Calculated properties

## YHf2Al6 (space group P6/mmm)
DFT-PBEsol results
lowest optical phonon at the zone centre (negative if imaginary): 89.81 cm⁻¹

## B5PAs3Sb (space group R3m)
DFT-PBEsol results
lowest optical phonon at the zone centre (negative if imaginary): 82.41 cm⁻¹
mean electronic relative permittivity: 10.17
long-wavelength refractive index (mean over directions): 3.189